First-principles data

Formula	Space group	Functional	Result
Cs2UBr6Cl	No. 148	r²SCAN+U shifted to the HSE06 gap	refractive index at 589 nm (across c) 0.91; refractive index at 589 nm (along c) 1.37
C18H14ClP	P-1	r²SCAN+rVV10 shifted to the HSE06 gap	refractive index at 589 nm (at 17° from c) 1.82; refractive index at 589 nm (at 29° from a) 1.92; refractive index at 589 nm (at 25° from b) 1.98